DFT results

Al4TiO8 [C2/m] by r²SCAN → mean atomic volume 10.2 Å^3/atom